First-principles data

formula & space group & case & theory & result \\
\hline
Zr$_4$SbN$_2$S & P$\bar{6}$m2 & - & r2SCAN & bulk modulus B$_0$ 164 GPa \\
Mg$_2$MnNb$_2$O$_8$ & C2/c & - & HSE06 & theoretical band gap 3.83 eV \\
Sr$_2$AmZrO$_6$ & P4/mmm & - & HSE06 with independent particles & electronic dielectric constant ε$_∞$ (HSE06, IPA) 3.92; optical absorption coefficient at 193 nm (HSE06 bands) 34.75 per μm \\
LiScHf$_4$Zr$_{15}$O$_{39}$ & P1 & V$_{Zr}$ (q = 0) center, Zr-rich & r2SCAN & defect formation energy 1.53 eV \\
NaLi$_6$V$_8$B$_{18}$F$_2$ & P3m1 & - & r2SCAN & formation energy -0.90 eV/atom \\
TiNbN$_2$ & Pmm2 & - & r2SCAN & electron-phonon mass enhancement parameter λ 0.514; electronic MFP λ$_e$ (T = 300 K) 3.474 nm \\
Bi4V2O11 & Cm & - & r2SCAN & hole effective mass along the b axis 1.4 m_e; effective hole mass m$_h$ parallel to [10$\bar{1}$] 2.8 m_e; effective hole mass m$_h$ parallel to [101] 4.7 m_e \\
Ba$_2$PuHfN$_4$ & P4mm & - & HSE06 & theoretical band gap 1.37 eV \\
WMn$_2$B$_4$ & Immm & - & r2SCAN & volume-normalized absorption cross section of a small nanosphere in water (400–700 nm) 14 μm²/μm³; volume-normalized absorption cross section of a small nanosphere in water (700–1350 nm) 4.9 μm²/μm³ \\
HgBe$_3$F$_6$ & Cm & - & r²SCAN+rVV10 & D$_{calc}$ 3.79 g cm⁻³; crystal binding energy relative to isolated atoms 4.87 eV/atom \\
Mg$_2$InPN$_4$ & Pmn2$_1$ & - & HSE06 & theoretical lowest direct bandgap 3.29 eV; D$_{calc}$ 4.39 g cm⁻³; decomposition energy ΔE$_d$ (compound minus competing phases) 26 meV/atom \\
PbSn$_6$GeS$_8$ & R3 & no spin & r²SCAN+rVV10 & bulk modulus B$_0$ 24 GPa \\